DFT results

Formula, Symmetry, Case, Method, Remark, Result
At2 Cs1 Fr1, "P4/mmm, no. 123", biaxially strained by -0.8% in the (001) plane, r²SCAN, without LO-TO splitting, maximum zone-center phonon frequency (no LO-TO splitting) 54 cm^-1
Ag1 Al3 Zn3, "P63/m, no. 176", -, r²SCAN, -, main component Vzz of the EFG tensor at Ag 1.82 ×10²¹ V/m²; asymmetry parameter of the electric field gradient at Ag 0.00; main component Vzz of the EFG tensor at Zn 1.59 ×10²¹ V/m²; asymmetry parameter of the electric field gradient at Zn 0.41; size of the Zn NMR quadrupolar coupling CQ 4.68 MHz; highest Zn NQR frequency 1.36 MHz